Simulation summary

r²SCAN run on In7 Pd1 Sr2 in P-4m2 finished: states at the Fermi level per eV per atom of its element (Sr 4d) = 0.30, states at the Fermi level per eV per atom of its element (Pd 4d) = 0.25, states at the Fermi level per eV per atom of its element (In 5s) = 0.061, states at the Fermi level per eV per atom of its element (In 5p) = 0.30
r²SCAN run on Cu12 Fe17 O40 Ru1 in P-1 finished: density = 5.56 g/cm³, energy above competing phases = 36 meV/atom, cohesive energy = 4.82 eV/atom
r²SCAN run on a-O-La-Al (20 at.% La and 20 at.% Al, balance O), Te_{Al} center, site-averaged (remark: the same calculation in HSE06 failed its lab check; a learned potential made the glass) finished: transition level above valence band (+3/+2) = 1.29 eV, transition level above valence band (+2/+1) = 0.34 eV, transition level above valence band (+1/0) = 2.79 eV, transition level above valence band (+3/+1) = 0.81 eV
r²SCAN run on C1 Ge6 V10 in P-31m finished: nearest neighbours (V–C) = 2.07 Å, nearest neighbours (V–V) = 2.45 Å, nearest neighbours (V–Ge) = 2.51 Å
r²SCAN run on Pd1 S6 Zr3 in R-3 finished: calculated band gap = 0.00 eV
r²SCAN run on In1 Mg5 Sn6 in Immm finished: nearest neighbours (Mg–Sn) = 3.11 Å, nearest neighbours (Mg–In) = 3.23 Å
r²SCAN+rVV10 run on Fm-3m Al(100) on P-43m Cu3TaS4(100) finished: shortest distance across = 2.49 Å
PET-OMat-S (machine-learned potential) run on Nb1 Si8 V1 W2 in P4/mmm finished: shear modulus (Hill average) = 139.8 GPa, Young's modulus (Hill average) = 336.2 GPa, elastic constant C11 = 298.3 GPa, elastic constant C12 = 151.2 GPa, elastic constant C13 = 98.45 GPa, elastic constant C33 = 405.4 GPa